monoclinic FeBaLiSe3 (C2/m, #12) was studied in r2SCAN+rVV10, where its unit cell volume (Z = 4) equals 602.6 Å³ and its volume per atom equals 25.11 Å³.

Within r2SCANh, monoclinic Sc16Zn7RaO32 (Cm, #8) is found to have a unit cell volume of 1366 Å³, a number of formula units Z of 2 and a volume per atom of 12.20 Å³.

Within r2SCAN+rVV10, hexagonal Ag3Ca3As2Sb (P-62m, #189) is found to have a unit cell volume (Z = 1) of 198.8 Å³ and a volume per atom of 22.08 Å³.

Within r2SCAN+rVV10, monoclinic In2Te5 (C2/m, #12) is found to have a unit cell volume of 485.4 Å³, a number of atoms in the cell of 14 and a volume per atom of 34.67 Å³.

cubic BP was studied in GGA-PBEsol, where its unit cell volume equals 92.38 Å³ and its number of formula units Z equals 4.

InTiN2 (P3) was studied in r²SCAN, where its unit cell volume (76 atoms) equals 951.5 Å³ and its volume per atom equals 12.52 Å³.

rhombohedral Ti4ScP5 (R-3m, #166) was studied in r2SCAN+rVV10, where its unit cell volume (hexagonal axes) equals 958.8 Å³ and its number of atoms in the cell equals 60.

LaAu5Zn (I-4m2) was studied in HSE, where its unit cell volume equals 276.0 Å³, its number of atoms in the cell equals 14 and its volume per atom equals 19.71 Å³.

orthorhombic V4KO10 (Cmcm, #63) was studied in HSE06+D3, where its unit cell volume (60 atoms) equals 766.8 Å³ and its volume per atom equals 12.78 Å³.

rhombohedral Hg4Mg3S5Se2 (R3m, #160) was studied in PET-OMAD-S (machine-learned potential), where its unit cell volume (hexagonal axes) equals 1054 Å³ and its number of formula units Z equals 3.

Within GGA-PBE, cubic Rh3Ir (Pm-3m, #221) is found to have a unit cell volume of 56.80 Å³, a number of atoms in the cell of 4 and a volume per atom of 14.20 Å³.

Within r²SCAN, cubic Cs2Ba2C3O9 (I213, #199) is found to have a unit cell volume of 1113 Å³, a number of formula units Z of 4 and a volume per atom of 17.39 Å³.

InAlSe2 (C2/c) was studied in r2SCAN+rVV10, where its unit cell volume (64 atoms) equals 1780 Å³ and its volume per atom equals 27.82 Å³.

tetragonal Zn4Nb3Hf (I4/mmm, #139) was studied in GGA-PBEsol, where its unit cell volume (Z = 2) equals 254.7 Å³.

L12 Pb3La was studied in LDA, where its unit cell volume (4 atoms) equals 112.4 Å³ and its volume per atom equals 28.09 Å³.

Within r²SCAN, triclinic CuLi2O2 (P-1, #2) is found to have a unit cell volume of 186.4 Å³ and a number of atoms in the cell of 20.

orthorhombic ordered Cd0.2Hg0.8S (Imm2, #44) was studied in Stillinger-Weber (force field), where its unit cell volume (20 atoms) equals 501.4 Å³.

Within r2SCAN+rVV10, tetragonal MnN2H4 (P42/nmc, #137) is found to have a unit cell volume of 120.7 Å³, a number of atoms in the cell of 14 and a volume per atom of 8.620 Å³.

monoclinic Pb2TlBrCl6 (P21/m, #11) was studied in r2SCAN+rVV10, where its unit cell volume (Z = 2) equals 564.4 Å³.

rhombohedral SnNiO3 (R-3, #148) was studied in r2SCAN+U, where its unit cell volume (hexagonal axes, 30 atoms) equals 334.8 Å³.

Within GGA-PBEsol, CdHgTeSe (Pm) is found to have a unit cell volume of 251.9 Å³ and a number of formula units Z of 2.

Within GGA-PBEsol, orthorhombic NiCrP (Pnma, #62) (remark: not the ground state) is found to have a unit cell volume (Z = 4) of 131.1 Å³.

Cd2ZnSeTe2 (Cmc21) was studied in PET-MAD-S 1.6 (machine-learned potential), where its unit cell volume equals 733.5 Å³, its number of formula units Z equals 4 and its volume per atom equals 30.56 Å³.

NaSnF2Br (P21/m) was studied in PET-MAD-S 1.6 (machine-learned potential), where its unit cell volume equals 207.1 Å³ and its number of atoms in the cell equals 10.